Compound, Symmetry, Method, Interband ε2 (0.5 eV), Interband ε2 (0.75 eV), Interband ε2 (1 eV), Interband ε2 (1.25 eV), Interband ε2 (1.5 eV), Interband ε2 (2 eV)
Al6ScY, P-6m2, r2SCAN, 49, 29, 32, 31, 30, 29